With PET-OMat-S (machine-learned potential), we obtain for ordered In0.6Ga0.4P0.4As0.6 (R3m) a volume of the conventional unit cell (hexagonal axes) of 782.2 Å³ and a number of atoms in the cell of 30.

With PBE+D3(BJ), we obtain for AlB5N6 (P-6m2) a unit cell volume of 122.6 Å³, a number of formula units Z of 1 and a volume per atom of 10.22 Å³.

Calculations on Cs2TaF7 (C2/c) with r2SCAN yield a unit-cell volume (40 atoms) of 752.4 Å³.

Calculations on PtNiGeSi (Pm) with PBEsol yield a unit cell volume (8 atoms) of 111.6 Å³ and a volume per atom of 13.95 Å³.

Calculations on rutile iridium dioxide with AM05 yield a unit-cell volume (Z = 2) of 63.00 Å³.

With PBEsol, we obtain for SrTi2ZrO6 (P4/mmm) a unit cell volume of 113.9 Å³ and a number of formula units Z of 1.

With PBE, we obtain for AlTaN2O (Fmmm) a conventional cell volume of 489.6 Å³ and a number of atoms in the cell of 40.

Calculations on Th2Au2In (P4/mbm) with r2SCAN yield a unit-cell volume (Z = 2) of 256.8 Å³.

With PBEsol, we obtain for Sc4HfTaCo6 (I4/mmm) a conventional cell volume (24 atoms) of 352.3 Å³.

Calculations on Sc4AlBN6 (P3m1) with MACE-MPA-0 (machine-learned potential) yield a cell volume (Z = 1) of 151.2 Å³ and a volume per atom of 12.60 Å³.

With rev-vdW-DF2, we obtain for NiRhPt4Al6 (I4/mmm) a cell volume (24 atoms) of 340.2 Å³.

With r²SCAN+rVV10, we obtain for Sb4O5F2 (P2_1/c) a cell volume V of 387.6 Å³ and a number of formula units Z of 2.

Calculations on Cs2Na2NiPdSe4 (Pmm2) with PBEsol yield a cell volume (10 atoms) of 274.6 Å³.

Calculations on C13H9Cu2N3O4 (Pc) with r²SCAN+rVV10 yield a conventional cell volume (62 atoms) of 626.2 Å³.

Calculations on CoPb2 (C2/m) with r2SCAN (remark: doubtful) yield a cell volume of 272.9 Å³ and a number of atoms in the cell of 12.

Calculations on cubic Ag2O (Pn-3m) with PBEsol yield a volume of the conventional unit cell (Z = 2) of 104.1 Å³.